r²SCAN+rVV10 predicts that the LuPd(110)/Ra(110) interface, fit 4 has a work of separation of 1.16 J m⁻², a minimum distance across the interface d_min of 3.22 Å and a ΔΦ (LuPd relative to Ra) of 1.18 eV.
r²SCAN+rVV10 gives the NbAs2(10-1)/Ba3TiS5(001) interface (remark: this method failed a lab check: work of separation) a work of separation of 0.775 J m⁻².
r²SCAN+rVV10 predicts that the Cs2TeCl6(100)/LiCl(100) interface has a work of separation of 0.174 J m⁻², a minimum distance across the interface d_min of 2.54 Å and an interface dipole Δ of -0.453 eV.
r²SCAN+rVV10 gives Fm-3m TiN(100) on Fm-3m Al(100) a work of separation of 1.34 J m⁻², a minimum distance across the interface d_min of 2.02 Å and a ΔΦ (TiN relative to Al) of -1.58 eV.